{"formula": "ScBaTlF6", "sg": "P312, No. 149", "xc": "r2SCAN shifted to the HSE06 gap", "no(589 nm)": 1.60, "index of refraction along c at a wavelength of 589 nm": 1.58}
{"formula": "YCl3·6H2O", "sg": "P2/c, No. 13", "xc": "r2SCAN+rVV10", "first-order pressure coefficient of the electronic gap [meV/GPa]": 135, "calculated band gap volume deformation potential [eV]": -3.66, "calculated dE_g^dir/d ln V [eV]": -3.95, "B [GPa]": 27.2}
{"formula": "La2LiCsS4", "sg": "Cmcm, No. 63", "xc": "r2SCAN+rVV10", "bulk modulus B [GPa]": 47}
{"formula": "RbAgPdSe2", "sg": "P21/m", "xc": "r2SCAN+rVV10", "density ρ [g/cm³]": 6.14, "formation energy with respect to competing phases [meV atom⁻¹]": 84, "cohesive energy (E_coh) [eV per atom]": 3.38}
{"formula": "K2NaPuBr6", "sg": "P21/c", "xc": "r2SCAN+U", "formation energy relative to the convex hull [meV atom⁻¹]": 15, "density ρ [g/cm³]": 4.01}
{"formula": "orthorhombic MgSiN2", "sg": "Pna21", "case": "Re substituting for Mg, 12.5% Re", "xc": "DFT (LDA)", "remark": "doubtful: differences from other cells or methods may come from unequal k-meshes, smearings or other settings", "largest on-site spin moment [Bohr magnetons]": 0.641}
{"formula": "Bi2Te3", "sg": "C2/m", "xc": "HSE06 with spin–orbit coupling", "σ/τ (undoped, 300 K) [×10¹⁸ per Ω m s]": 0.19, "σ/τ (undoped, 600 K) [×10¹⁸ per Ω m s]": 2.0, "σ/τ (undoped, 900 K) [×10¹⁸ per Ω m s]": 5.3}
{"formula": "RbKSb2S4", "sg": "C2", "case": "(100) surface, 11.4 Å film", "xc": "AM05", "surface electron affinity χ [eV]": 2.76}
{"formula": "amorphous aluminum silicon titanium oxide (Si/(Al+Si+Ti) = 0.32, Ti/(Al+Si+Ti) = 0.07)", "xc": "a learned potential", "density ρ [g/cm³]": 2.700, "atomic density [atoms/nm³]": 78.369, "cation coordination number (average)": 4.307}
{"formula": "Fe2ErGe2", "sg": "I4/mmm, No. 139", "case": "(001) surface plane, top layer Er, then Ge", "xc": "DFT (r2SCAN)", "workfunction [eV]": 2.59}
{"formula": "SnCl2F", "sg": "I4/mmm, No. 139", "case": "under 4 GPa", "xc": "GLLB-SC", "calculated band gap [eV]": 1.66}
{"formula": "In3As2", "sg": "P-3m1, No. 164", "xc": "HSE03", "lowest ω_opt(Γ) (< 0 if imaginary) [cm⁻¹]": 59.50}
{"formula": "In4ZnLa5", "sg": "P4/mmm, No. 123", "xc": "DFT (r2SCAN)", "main component Vzz of the EFG tensor at Zn [×10²¹ V/m²]": 2.44, "Zn-site field-gradient asymmetry parameter": 0.00, "size of the Zn NMR quadrupolar coupling CQ [MHz]": 7.19, "position of the highest-frequency peak in the zinc NQR spectrum [MHz]": 2.16}
{"formula": "Th3Sc5Cs2As4Te6", "sg": "R-3m, No. 166", "xc": "DFT (r2SCAN)", "cell volume per atom [Å3/atom]": 29.5}
{"formula": "CuBS2", "sg": "P2_1, No. 4", "xc": "DFT (r2SCAN)", "average longitudinal optical (LO) phonon energy [meV]": 40}
{"formula": "Pt2LaSi3", "sg": "I4/mmm, No. 139", "xc": "DFT (r2SCAN)", "(ρλ)_max (worst transport axis) [×10⁻¹⁶ Ω m²]": 25.1}